NiMnScP₂ (space group I4̄m2) was studied in DFT-r2SCAN, where its mean Bader charge (Sc) equals 1.61 e, its mean Bader charge (Mn) equals 0.55 e, its mean Bader charge (Ni) equals -0.11 e and its mean Bader charge (P) equals -1.02 e. AgRb₆F₁₂ (space group R3̄) was studied in DFT-r2SCAN, where its mean Bader charge (Rb) equals 0.92 e, its mean Bader charge (Ag) equals 1.57 e and its mean Bader charge (F) equals -0.59 e. Ce₂BaSi₂S₈ (space group Cc) was studied in r2SCAN+rVV10, where its mean Bader charge (Ba) equals 1.53 e, its mean Bader charge (Ce) equals 1.95 e, its mean Bader charge (Si) equals 2.70 e and its mean Bader charge (S) equals -1.35 e. Within DFT-r2SCAN, ordered EuGe₀.₇₅Si₀.₂₅ (space group Pmm2) is found to have a mean Bader charge (Eu) of 1.19 e, a mean Bader charge (Ge) of -1.21 e and a mean Bader charge (Si) of -1.13 e. Within DFT-r2SCAN, Ag₆LaF₁₂ (space group R3̄) is found to have a mean Bader charge (Ag) of 1.05 e, a mean Bader charge (La) of 2.35 e and a mean Bader charge (F) of -0.72 e. AlIr₆Sc₅ (space group Immm) was studied in DFT-r2SCAN, where its mean Bader charge (Sc) equals 1.63 e, its mean Bader charge (Ir) equals -1.70 e and its mean Bader charge (Al) equals 2.02 e. GaBaF₆ (space group R3̄m) was studied in DFT-r2SCAN, where its mean Bader charge (Ba) equals 1.78 e, its mean Bader charge (Ga) equals 2.20 e and its mean Bader charge (F) equals -0.66 e. PtS₄F (space group P1̄) was studied in r2SCAN+rVV10, where its mean Bader charge (Pt) equals 0.30 e, its mean Bader charge (S) equals 0.09 e and its mean Bader charge (F) equals -0.66 e. Within r2SCAN+rVV10, C₂₆H₃₄Cl₄NOPPd (space group P1) is found to have a mean Bader charge (Cl) of -0.41 e. Au₃Pd₇Sc₂ (space group Fmmm) was studied in DFT-r2SCAN, where its mean Bader charge (Sc) equals 1.69 e, its mean Bader charge (Pd) equals -0.31 e and its mean Bader charge (Au) equals -0.39 e. Within DFT-r2SCAN, In₃Zr₁₀Sb₃ (space group P6̄2m) is found to have a mean Bader charge (Zr) of 1.03 e, a mean Bader charge (In) of -1.63 e and a mean Bader charge (Sb) of -1.80 e. Within DFT-r2SCAN, Mo₂Zr₂C₃ (space group C2/m) is found to have a mean Bader charge (Zr) of 1.83 e, a mean Bader charge (Mo) of 0.85 e and a mean Bader charge (C) of -1.78 e.